{"compound": "Cu₄OF₅", "space_group": "Pmn2₁", "method": "r2SCAN meta-GGA", "total spin moment [μB/formula unit]": 3.0}
{"compound": "TiFeSi", "space_group": "P6̄2m", "method": "r2SCAN meta-GGA", "total spin moment per formula unit [μB]": 0.00}
{"compound": "SrPdFeAl₅", "space_group": "Imm2", "method": "DFT (PBEsol)", "magnetic moment [μB per formula unit]": 0.61}
{"compound": "RhCoNiAl₃", "space_group": "P4mm", "method": "BEEF-vdW", "remark": "another spin order may be lower", "total magnetic moment per formula unit [μB]": 0.53}
{"compound": "TaCo2B", "space_group": "P21/c", "method": "r2SCAN meta-GGA", "magnetic moment [μB/formula unit]": 0.00}
{"compound": "SrFeNO₂", "space_group": "P4/mmm", "method": "r2SCAN meta-GGA", "remark": "another spin order may be lower", "net magnetic moment [μB per formula unit]": 2.65}
{"compound": "CNCl (cyanogen chloride)", "space_group": "Pmmn", "method": "HSE06+D3", "magnetic moment [μB/formula unit]": 0.00}
{"compound": "TiCoNi₂Sb₄", "space_group": "P3m1", "method": "r2SCAN+rVV10", "net magnetic moment [μB/formula unit]": 0.05}
{"compound": "Si₇C₇H₉", "space_group": "Cm", "method": "r2SCAN meta-GGA", "net magnetic moment per formula unit [μB]": 0.00}
{"compound": "δ-Ce₁₁O₂₀", "method": "r2SCAN meta-GGA", "remark": "the magnetic order is undecided", "net magnetic moment per formula unit [μB]": 4.00}
{"compound": "Fe₈O₉(OH)₆", "space_group": "C2/m", "method": "r2SCAN+U+rVV10", "total magnetic moment [μB per formula unit]": 0.00}
{"compound": "Cu₇Cd₄Ge", "space_group": "P1̄", "method": "r2SCAN meta-GGA", "total spin moment [μB/formula unit]": 0.00}
{"compound": "Co3Ir2Si5", "space_group": "P4/mmm", "method": "r2SCAN meta-GGA", "remark": "another spin order may be lower", "net moment [μB per formula unit]": 2.47}
{"compound": "CdHfO₃ (cadmium hafnate)", "space_group": "R3̄", "method": "r2SCAN meta-GGA", "magnetic moment [μB/formula unit]": 0.00}
{"compound": "Ti₂NbVO₈", "space_group": "Pmmm", "method": "DFT (PBEsol)", "remark": "another spin order may be lower", "total magnetic moment [μB/formula unit]": 1.70}
{"compound": "MgMn₂P₂", "space_group": "P3̄m1", "method": "r2SCAN meta-GGA", "total magnetic moment [μB per formula unit]": 0.00}
{"compound": "ZrFe4Zn", "space_group": "F-43m", "method": "r2SCAN meta-GGA", "total magnetic moment [μB/formula unit]": 8.36}
{"compound": "SmIr₃B", "space_group": "Pm3̄m", "method": "PBEsol+U+SOC", "remark": "another spin order may be lower", "total magnetic moment per formula unit [μB]": 4.92}
{"compound": "ThZr(CN₂)N₂", "space_group": "Pm", "method": "r2SCAN meta-GGA", "net moment [μB/formula unit]": 0.00}
{"compound": "Pt₂Fe₃", "space_group": "Immm", "method": "r2SCAN meta-GGA", "remark": "another spin order may be lower", "net moment [μB per formula unit]": 9.97}
{"compound": "rock-salt strontium telluride", "method": "r2SCAN+rVV10", "total magnetic moment [μB per formula unit]": 0.00}
{"compound": "Cs₂MnPtI₆", "space_group": "P3̄m1", "method": "DFT (PBE)", "remark": "another spin order may be lower", "magnetic moment per formula unit [μB]": 3.09}
{"compound": "BiCuO₂F", "space_group": "Cc", "method": "r2SCAN+rVV10", "net moment [μB/formula unit]": 0.00}
{"compound": "Hf₂Ni₂PbBi", "space_group": "I4̄2d", "method": "r2SCAN meta-GGA", "net magnetic moment per formula unit [μB]": 0.00}